Compound; Space group; Theory; Remark; Result
Mn7CrP2As4; Cm; DFT-PBE; -; net moment per formula unit 0.00 μB
S6 Y1 Zr3; #12; DFT (r2SCAN); -; net moment per formula unit 0.00 μB
Cr2 Ga1 N1; #160; DFT-PBEsol; another spin order may be lower; magnetic moment per formula unit 0.61 μB
Nb2MoGe2; P4/mbm; DFT (r2SCAN); -; total magnetic moment 0.00 μB/formula unit
Co1 K1 O2; #129; r²SCAN+SOC; not the ground state; magnetic moment 4.00 μB per formula unit
Cl4 O3; #1; r²SCAN+D4; -; magnetic moment 0.00 μB/formula unit
Bi2 Cs2 Li1 Lu1; #115; DFT (r2SCAN); -; net moment per formula unit 0.00 μB
Co1 Cu3 Ni1 Pt1; #99; DFT (LDA); another spin order may be lower; total spin moment 2.08 μB per formula unit
Ti2MoZn; P4/mmm; DFT (r2SCAN); -; magnetic moment 0.00 μB per formula unit
Fe3 Si1 Te2; #194; DFT (LDA); another spin order may be lower; total spin moment 6.27 μB per formula unit
Hg1 Mn3 S4; #25; DFT-PBEsol; not the ground state; magnetic moment per formula unit 14.84 μB
δ-titanium dihydride; #225; OFR2; -; magnetic moment per formula unit 0.00 μB
Li1 Ni2 O6 Te1; #146; r²SCAN+U; -; magnetic moment 0.00 μB/formula unit
Li4 Te3 Tl1; #123; DFT (r2SCAN); -; net moment 0.00 μB/formula unit
L10 NiFe; -; DFT (LDA); -; net moment per formula unit 2.91 μB
Ru1 Te2 Y3; #164; DFT (r2SCAN); -; total magnetic moment 0.00 μB per formula unit
Fe3 Ni7 Pd1 Pt1; #47; PBEsol+SOC; another spin order may be lower; total magnetic moment per formula unit 13.50 μB
wurtzite magnesium sulphide; #186; DFT (r2SCAN); -; magnetic moment per formula unit 0.00 μB
Cr1 Li1 Se2; #160; PBEsol+SOC; another spin order may be lower; total magnetic moment 3.0 μB per formula unit
Ag3 F7 Ni2; #139; r²SCAN+U; -; total magnetic moment 0.00 μB/formula unit
Cu1 Fe1 O1; #129; rVV10+SOC; not the ground state; total magnetic moment 3.38 μB/formula unit
As1 F48 Mo7; #71; HSE06+D3; the magnetic order is undecided; magnetic moment 1.00 μB per formula unit
B2 Na3 Nb3 O12; #189; DFT (r2SCAN); -; magnetic moment 0.00 μB/formula unit
Mn1 Na2 Rb1 S4; #121; r²SCAN+rVV10; -; net magnetic moment per formula unit 0.00 μB
Al1 Cu6 Ti5; #71; hybrid DFT (HSE06); another spin order may be lower; net magnetic moment per formula unit 5.12 μB
Ca6 Co3 O12 V1; #5; DFT (r2SCAN); another spin order may be lower; total magnetic moment per formula unit 2.00 μB
BaEuTi2O5; I4mm; DFT-PBEsol; another spin order may be lower; total magnetic moment 6.75 μB per formula unit
Be2 Ge1 P4 Si1; #82; DFT (r2SCAN); -; magnetic moment per formula unit 0.00 μB
Se2 Te2 V1 Zr1; #10; rVV10; another spin order may be lower; magnetic moment 1.26 μB per formula unit
FeTaO4; Cmmm; r²SCAN+U; -; total spin moment per formula unit 0.00 μB
Bi2FeAlO6; R3; PBE+U; not the ground state; total spin moment 5.0 μB/formula unit
Co1 Fe1 Ti4; #216; DFT (r2SCAN); -; magnetic moment 0.23 μB per formula unit